First-principles data

| Compound | Space group | Functional | Result |
|---|---|---|---|
| La2RhAgC | P4/mmm | r²SCAN | nearest-neighbour bond length d(Rh–C) 1.94 Å; nearest-neighbour bond length d(La–C) 2.69 Å; nearest-neighbour bond length d(La–Ag) 3.31 Å |
| HfZrBi4 | I422 | r2SCAN+rVV10 | distance between nearest bismuth atoms 3.05 Å; nearest-neighbour bond length d(Hf–Zr) 3.11 Å |
| Ca3Ir2As3 | Cmcm | r²SCAN | nearest-neighbour bond length d(Ir–As) 2.44 Å; nearest-neighbour bond length d(Ca–As) 3.01 Å |
| Ba2CoB6O12 | R-3 | r2SCAN+U | nearest-neighbour bond length d(B–O) 1.32 Å; nearest-neighbour bond length d(Co–O) 2.15 Å; nearest-neighbour bond length d(Ba–O) 2.74 Å |
| LiTl2YBr6 | P21/c | r2SCAN+rVV10 | nearest-neighbour bond length d(Li–Br) 2.71 Å; nearest-neighbour bond length d(Y–Br) 2.78 Å; nearest-neighbour bond length d(Tl–Br) 3.30 Å |
| Rb2Pt3CmS6 | Fmmm | r2SCAN+rVV10 | nearest-neighbour bond length d(Pt–S) 2.33 Å; minimum Cm–S interatomic distance 2.77 Å; nearest-neighbour bond length d(Rb–S) 3.27 Å |
| thiospinel CuTi2S4 | Fd-3m | r²SCAN | nearest-neighbour bond length d(Cu–S) 2.24 Å; nearest-neighbour bond length d(Ti–S) 2.45 Å |
| Tl2CeS3 | C2/m | r2SCAN+rVV10 | nearest-neighbour bond length d(Ce–S) 2.71 Å; nearest-neighbour bond length d(Tl–S) 3.03 Å |
| Cd3(C4O4)2(OH)2 | C2/m | r2SCAN+rVV10 | nearest-neighbour bond length d(H–O) 0.97 Å; nearest-neighbour bond length d(C–O) 1.24 Å; nearest-neighbour bond length d(Cd–O) 2.19 Å |
| C11H13BrO3 | C2 | r2SCAN+rVV10 | nearest-neighbour bond length d(H–O) 0.98 Å; nearest-neighbour bond length d(C–H) 1.08 Å; nearest-neighbour bond length d(C–O) 1.22 Å; distance between nearest carbon atoms 1.39 Å; nearest-neighbour bond length d(C–Br) 1.91 Å |
| half-Heusler ZrCoSb | - | r²SCAN | nearest-neighbour bond length d(Co–Sb) 2.63 Å; nearest-neighbour bond length d(Zr–Co) 2.63 Å |
| V3CoIr6 | P21/m | r²SCAN | nearest-neighbour bond length d(Co–Ir) 2.57 Å; nearest-neighbour bond length d(V–Ir) 2.59 Å; distance between nearest iridium atoms 2.64 Å |